Simulation summary

K2RhCl2F4 [I4/mmm] | r2SCAN meta-GGA | field gradient Vzz (Cl): 20.8 ×10²¹ V/m² | field gradient's asymmetry (Cl): 0.00 | quadrupole coupling size (Cl): 41.1 MHz | highest NQR line (Cl): 20.5 MHz | field gradient Vzz (F): 15.6 ×10²¹ V/m² | field gradient's asymmetry (F): 0.55
AlWO4 [P21/c] | r2SCAN+U | field gradient Vzz (Al): 0.93 ×10²¹ V/m² | field gradient's asymmetry (Al): 0.97 | quadrupole coupling size (Al): 3.29 MHz | highest NQR line (Al): 0.875 MHz | field gradient Vzz (W): -32.5 ×10²¹ V/m² | field gradient's asymmetry (W): 0.20
TlAlF4 [P4/mmm] | r2SCAN meta-GGA | field gradient Vzz (Tl): 3.86 ×10²¹ V/m² | field gradient's asymmetry (Tl): 0.00 | field gradient Vzz (Al): -2.29 ×10²¹ V/m² | field gradient's asymmetry (Al): 0.00 | quadrupole coupling size (Al): 8.10 MHz | highest NQR line (Al): 2.43 MHz
Ba2HfTiSe6 [R-3m] | r2SCAN+rVV10 | field gradient Vzz (Hf): -6.21 ×10²¹ V/m² | field gradient's asymmetry (Hf): 0.00 | quadrupole coupling size (Hf): 506 MHz | highest NQR line (Hf): 108 MHz
Cu2ZnAl [P4/mmm] | r2SCAN meta-GGA | field gradient Vzz (Cu): -1.05 ×10²¹ V/m² | field gradient's asymmetry (Cu): 0.57 | quadrupole coupling size (Cu): 5.58 MHz | highest NQR line (Cu): 2.94 MHz | field gradient Vzz (Zn): 0.16 ×10²¹ V/m² | field gradient's asymmetry (Zn): 0.00
Ba2LaIn2Sb4 [C2/m] | r2SCAN+rVV10 | field gradient Vzz (Ba): 1.46 ×10²¹ V/m² | field gradient's asymmetry (Ba): 0.63 | quadrupole coupling size (Ba): 8.35 MHz | highest NQR line (Ba): 4.44 MHz | field gradient Vzz (La): 6.95 ×10²¹ V/m² | field gradient's asymmetry (La): 0.26
La3Rh2Zn [P4/mmm] | r2SCAN meta-GGA | field gradient Vzz (Rh): -2.38 ×10²¹ V/m² | field gradient's asymmetry (Rh): 0.00 | field gradient Vzz (Zn): 2.98 ×10²¹ V/m² | field gradient's asymmetry (Zn): 0.00 | quadrupole coupling size (Zn): 8.80 MHz | highest NQR line (Zn): 2.64 MHz
TiNbMn [Imma] | r2SCAN meta-GGA | field gradient Vzz (Ti): 1.63 ×10²¹ V/m² | field gradient's asymmetry (Ti): 0.12 | quadrupole coupling size (Ti): 9.73 MHz | highest NQR line (Ti): 2.08 MHz | field gradient Vzz (Nb): 7.22 ×10²¹ V/m² | field gradient's asymmetry (Nb): 0.37